We ran r2SCAN+rVV10 on PaHICl (R3m) and found that its interband ε2 (3 eV) is 0.54 and its interband ε2 (5 eV) is 3.5.

When Mg2Pd5Cu (Pbam) is calculated with r2SCAN, the interband ε2 (0.5 eV) is 92, the interband ε2 (0.75 eV) is 41, the interband ε2 (1 eV) is 28, the interband ε2 (1.25 eV) is 21, the interband ε2 (1.5 eV) is 20 and the interband ε2 (2 eV) is 16.

When ZrPdCuSi2 (I-4m2) is calculated with r2SCAN, the interband ε2 (3 eV) is 13 and the interband ε2 (5 eV) is 10.

We ran r2SCAN on MgNb4Ir5 (P4/mmm) and found that its interband ε2 (0.5 eV) is 71, its interband ε2 (0.75 eV) is 33, its interband ε2 (1 eV) is 14, its interband ε2 (1.25 eV) is 10, its interband ε2 (1.5 eV) is 11 and its interband ε2 (2 eV) is 26.

When Ba3GaSb2O9 (P-3m1) is calculated with r2SCAN, the interband ε2 (3 eV) is 0.20 and the interband ε2 (5 eV) is 1.4.

We ran r2SCAN on Ca2PtGe3 (Cm) and found that its interband ε2 (0.5 eV) is 26, its interband ε2 (0.75 eV) is 31, its interband ε2 (1 eV) is 26, its interband ε2 (1.25 eV) is 30, its interband ε2 (1.5 eV) is 23 and its interband ε2 (2 eV) is 22.

We ran r2SCAN on LaAu2Sn2 (I4/mmm) and found that its interband ε2 (3 eV) is 15 and its interband ε2 (5 eV) is 5.8.

We ran r2SCAN on MgIn4Ga (Pmmm) and found that its interband ε2 (3 eV) is 6.3 and its interband ε2 (5 eV) is 1.4.